At the DFT (r2SCAN) level, TbBiNb2O8 in P2 (remark: 4f moments left out) shows a net magnetic moment per formula unit of 0.00 μB.
According to DFT (r2SCAN), Sc4ZnAl3 in #166 has a net magnetic moment per formula unit of 0.00 μB.
At the DFT-PBEsol level, L12 Pd3Fe in Pm-3m shows a net magnetic moment per formula unit of 4.28 μB.
According to DFT (r2SCAN), LiMgNiF6 in #163 (remark: another spin order may be lower) has a net magnetic moment per formula unit of 1.00 μB.
According to DFT (LDA), Fe2RuIr8 in #12 (remark: not the ground state) has a net magnetic moment per formula unit of 4.41 μB.
At the DFT (r2SCAN) level, Mn2NiPt in #123 shows a net magnetic moment per formula unit of 0.00 μB.
At the DFT (r2SCAN) level, MgHfN2 in #156 shows a net magnetic moment per formula unit of 0.00 μB.
According to HSEsol, lithium aluminum disulfide (LiAlS2) in #122 has a net magnetic moment per formula unit of 0.00 μB.
At the hybrid DFT (HSE06) level, FePt4 in I4/m shows a net magnetic moment per formula unit of 5.29 μB.
At the r²SCAN+U level, SrCoRh2O6 in P312 (remark: the magnetic order is undecided) shows a net magnetic moment per formula unit of 0.00 μB.
According to r²SCAN+rVV10, Zn2Se7 in #5 has a net magnetic moment per formula unit of 0.00 μB.
At the r²SCAN+D4 level, nitryl hexafluorobromate ((NO2)BrF6) in #1 shows a net magnetic moment per formula unit of 0.00 μB.
According to MS2, Ti3TaCo8 in #160 (remark: doubtful) has a net magnetic moment per formula unit of 6.59 μB.
At the HSE06+D3 level, BeSnP2 in I-42d shows a net magnetic moment per formula unit of 0.00 μB.
According to DFT-PBEsol, Cu2NiSe3 in P-6m2 has a net magnetic moment per formula unit of 0.11 μB.
According to r²SCAN+rVV10, Li2Si3O7 in Aem2 has a net magnetic moment per formula unit of 0.00 μB.